Computed values

- Eu2CaH4Br2 (I4/mmm, No. 139): r2SCAN total magnetic moment per atom 1.56 Bohr magnetons per atom
- Nb2O5 (niobium pentoxide) (Cmm2, No. 35): r2SCAN total magnetic moment per atom 0.00 Bohr magnetons per atom
- WSnBa2O6 (R3, No. 146): r2SCANh total magnetic moment per atom 0.00 Bohr magnetons per atom
- NaBC (P63/mmc, No. 194): r2SCAN total magnetic moment per atom 0.00 Bohr magnetons per atom